Calculated properties

Crystal & Space group & Functional & Result \\
\hline
NiAs-type NiTe & P63/mmc & r2SCAN+rVV10 & volume of the unit cell (4 atoms) 72.04 Å³; volume per atom 18.01 Å³ \\
La2NCl2F & Ibam, No. 72 & r2SCAN meta-GGA & unit-cell volume (Z = 4) 488.6 Å³ \\
CaMg4Y & P-6m2, No. 187 & WC & unit cell volume 314.6 Å³; number of atoms in the cell 12 \\
PrFeB4 & Pbam & DFT (PBE) & cell volume (Z = 4) 248.6 Å³ \\
Hf2Ti2NbN5 & Cm, No. 8 & MACE-MPA-0 (machine-learned potential) & unit-cell volume (20 atoms) 215.8 Å³; volume per atom 10.79 Å³ \\
V2Sn3Te10 & C2/m & r2SCAN+D3(BJ) & unit-cell volume 883.3 Å³; number of atoms in the cell 30; volume per atom 29.44 Å³ \\
high-temperature cubic Ni3Sn & - & SevenNet-l3i5 (machine-learned potential) & unit cell volume 207.7 Å³; number of atoms in the cell 16 \\
Zr2Sc4FeAs2 & Amm2, No. 38 & DFT (PBEsol) & conventional cell volume 341.4 Å³; number of atoms in the cell 18 \\
Li4MoO5 & Cc, No. 9 & r2SCAN meta-GGA & conventional cell volume (40 atoms) 350.8 Å³; volume per atom 8.770 Å³ \\
Cd2Ge2PSbAs2 & C2, No. 5 & r2SCAN meta-GGA & unit cell volume (16 atoms) 415.3 Å³ \\
Rb2MoF4Br2 & I4/mmm, No. 139 & HSE06 hybrid DFT & unit cell volume (Z = 2) 458.5 Å³; volume per atom 25.47 Å³ \\
kesterite Ag2ZnSnTe4 & - & r2SCAN+rVV10 & volume of the unit cell 505.3 Å³; number of formula units Z 2 \\
RbOs(PO4)2 & C2/m, No. 12 & r2SCAN meta-GGA & unit-cell volume 354.7 Å³; number of formula units Z 2 \\
Au2AgZn & P4/mmm, No. 123 & AM05 & volume of the unit cell 63.90 Å³; number of formula units Z 1; volume per atom 15.97 Å³ \\
Zr2Ru3Ni & R-3m, No. 166 & SevenNet-l3i5 (machine-learned potential) & cell volume V (hexagonal axes) 288.4 Å³; number of atoms in the cell 18 \\
Cu2ZnO2 & P1 & r2SCAN meta-GGA & cell volume 246.2 Å³; number of formula units Z 4 \\
zinc-blende SnC & F-43m, No. 216 & DFT (PBE) & cell volume V 133.9 Å³; number of formula units Z 4 \\
Ca6ZrO8 & Cmc21, No. 36 & r2SCAN meta-GGA & unit cell volume (Z = 4) 829.2 Å³ \\
LaAgNb4O12 & P2/c & r2SCAN meta-GGA & unit cell volume 971.3 Å³; number of formula units Z 4; volume per atom 13.49 Å³ \\
TiAu2Zn2 & Cmcm & r2SCAN meta-GGA & volume of the unit cell (20 atoms) 317.0 Å³ \\
Ga5PAs3Sb & Imm2 & r2SCAN meta-GGA & volume of the unit cell 467.2 Å³; number of atoms in the cell 20 \\
Zr3Cu & Pm-3m & MS2 & unit-cell volume (Z = 1) 78.40 Å³ \\
Eu2SeS3 & Imm2 & PET-OMat-S (machine-learned potential) & volume of the conventional unit cell 305.9 Å³; number of formula units Z 2 \\
Al3Ga3N4As2 & Amm2 & DFT (PBEsol) & volume of the unit cell 354.3 Å³; number of atoms in the cell 24 \\